crystal, space group, theory, remark, hole polaron binding energy (Fröhlich model) [meV], electron Fröhlich polaron binding energy [meV]
Pr2(C2O4)(HPO3)2·4H2O, P-1, DFT (r2SCAN), "The zero-point shift is larger than 1.5 eV, far beyond any that we have tested, so it's doubtful; By 300 K the gap moves by over half of itself, which is too much for a theory of second order", 1044, 821